Simulation summary

At the r²SCAN level, orthorhombic Y2GaP (space group Cmcm) shows a magnetic moment of 0.00 μ_B/atom.
According to r²SCAN, trigonal LaAlGe2 (space group P-3m1) has a magnetic moment of 0.00 μ_B/atom.
At the PBEsol+SOC level, W3Fe5 (space group P4/mmm) shows a magnetic moment of 1.18 μ_B/atom.
According to r²SCAN+rVV10, BaLaBeO3F (space group P-6m2) has a magnetic moment of 0.00 μ_B/atom.
At the r²SCAN level, hexagonal Ho6CoPb2 (space group P-62m) (remark: 4f moments left out) shows a magnetic moment of 0.32 μ_B/atom.
At the r²SCAN+U+rVV10 level, trigonal CsMnRhCl6 (space group P312) shows a magnetic moment of 0.56 μ_B/atom.
At the r²SCAN+rVV10 level, trigonal Cs2GdScSe4 (space group P-3m1) shows a magnetic moment of 0.00 μ_B/atom.
According to r²SCAN+D4, rhombohedral Bi2Sb2Se2S (space group R-3m) has a magnetic moment of 0.00 μ_B/atom.
According to B3LYP, covellite copper monosulfide (space group P63/mmc) has a magnetic moment of 0.00 μ_B/atom.
According to r²SCAN, monoclinic KC3O5N4H (space group P21/c) has a magnetic moment of 0.00 μ_B/atom.
At the r²SCAN+U level, rhombohedral Rb2BaFeCrO8 (space group R3m) shows a magnetic moment of 0.00 μ_B/atom.
At the LDA level, cubic nickel (Ni) (space group Pm-3n) shows a magnetic moment of 0.54 μ_B/atom. Experimentally, Ni (Fm-3m) has a saturation moment per atom of 0.616 μB (extrapolated to 0 K).